formula	symmetry	case	method	remark	result	observed
Sc2SnTe4	R-3m	-	r²SCAN	-	net moment 0.00 μB per atom	-
C7H10CuO10	P-1	-	r²SCAN+rVV10 shifted to the HSE06 gap	-	onset of direct absorption at 1 per μm 5.08 eV; calculated onset above band gap 0.91 eV; onset of direct absorption at 10 per μm 5.90 eV; direct absorption at 589 nm 0.00 per μm; efficiency of an ideal solar cell 0.5 μm thick by direct absorption 0.0 %	-
Sr3MnN3	P63/m	(0001) slab, 7.8 Å thick film	vdW-DF	-	net moment 0.10 μB per atom	-
La4InSnN	Cmcm	-	r²SCAN	-	reflectance (450 nm) 40 %; reflectance (550 nm) 42 %; reflectance (633 nm) 44 %; reflectance (650 nm) 44 %	-
rock salt barium selenide	-	-	GGA-PBEsol	-	lattice constant a 6.551 Å	a = 6.6 Å
SnGeTe2	R3m	interstitial Te, in the growth that favours it most	r²SCAN+rVV10 with HSE06 band edges	further charges may be stable	formation energy with Fermi level in mid gap 1.19 eV	-
MnV4Se8	F-43m	-	r²SCAN and HSE06	-	strongest infrared line 215 cm-1; strongest infrared line's intensity 635 km/mol; total infrared intensity 1054 km/mol; highest polar longitudinal frequency 320 cm-1	-
CeMn2Ge4O12	P4/nbm	-	HSE	-	calculated band gap 1.75 eV	-